Calculated properties

r²SCAN run on CuPdSc2 in P4/mmm finished: ΘD (elastic) = 332.5 K
r²SCAN run on Ag3Cs2FrSb2 in R-3m finished: ΘD (elastic) = 111.6 K
MACE-MPA-0 (machine-learned potential) run on AlCoPt in Pnma finished: ΘD (elastic) = 341.1 K
PET-OMat-S (machine-learned potential) run on Ga4AlB3Sb8 in Pmm2 finished: ΘD (elastic) = 284.0 K
BLYP run on La2Se2HF in P-6m2 finished: ΘD (elastic) = 305.6 K
PBEsol run on Mo5Al in Cmmm finished: ΘD (elastic) = 432.5 K
HSE06 run on Ag4TiMg in Cmmm finished: ΘD (elastic) = 266.0 K
PBEsol run on TlKBr2 in R-3m finished: ΘD (elastic) = 129.1 K
PBEsol run on ZnPdRhHf in I-4m2 finished: ΘD (elastic) = 314.6 K
HISS run on MoRh2Zn in P4/mmm finished: ΘD (elastic) = 464.2 K
PBEsol run on BiMgBaF in P4/nmm finished: ΘD (elastic) = 217.0 K
PBEsol run on Na2KP in Pmmn finished: ΘD (elastic) = 270.6 K